Computed values

HgCd<sub>2</sub>Zn<sub>2</sub>Se<sub>5</sub> (space group P3m1); DFT (PBE); cell volume 549.8 Å³; number of formula units Z 2
Rh<sub>8</sub>La<sub>4</sub>P<sub>9</sub> (space group Cmcm); DFT (r2SCAN); cell volume 1440 Å³; number of atoms in the cell 84
Co<sub>2</sub>Ru<sub>3</sub> (space group P-3m1); DFT (PBE); cell volume 68.88 Å³; number of atoms in the cell 5; volume per atom 13.78 Å³
Sr<sub>3</sub>Si<sub>2</sub>C<sub>12</sub> (space group P-6m2); DFT (r2SCAN); cell volume 229.3 Å³; number of atoms in the cell 17
U8TiMo2Ru (space group Pmmm); DFT-LDA; cell volume (Z = 1) 204.6 Å³; volume per atom 17.05 Å³
alpha-GaBr<sub>2</sub> (space group Pnna); DFT (PBEsol); cell volume (24 atoms) 729.9 Å³
CuLaBaS<sub>3</sub> (space group Pnma); DFT (r2SCAN); cell volume 570.7 Å³; number of atoms in the cell 24; volume per atom 23.78 Å³
MnGeS3 (space group P21); r2SCAN+rVV10; cell volume (Z = 4) 449.8 Å³
Sc<sub>4</sub>YN<sub>5</sub> (space group I4/m); DFT (PBEsol); cell volume (20 atoms) 236.8 Å³
K<sub>2</sub>B<sub>2</sub>S<sub>7</sub> (space group C2/c); DFT (r2SCAN); cell volume (Z = 4) 1012 Å³; volume per atom 23.01 Å³
FeTiO3 (space group P-1); r2SCAN+U+rVV10; cell volume 105.3 Å³; number of atoms in the cell 10
PdNb (space group P4/nmm); hybrid DFT (HSE06); cell volume (Z = 2) 65.55 Å³
La2TiN2S2 (space group I4/mmm); DFT (r2SCAN); cell volume 246.5 Å³; number of formula units Z 2
AgPtPd<sub>3</sub>Sr (space group R3m); DFT (r2SCAN); cell volume (hexagonal axes) 331.9 Å³; number of formula units Z 3
InY<sub>5</sub>Se<sub>4</sub> (space group I4/m); r2SCAN+rVV10; cell volume (20 atoms) 498.8 Å³
PtRu<sub>5</sub> (space group P-6m2); DFT (PBEsol); cell volume (6 atoms) 81.69 Å³; volume per atom 13.62 Å³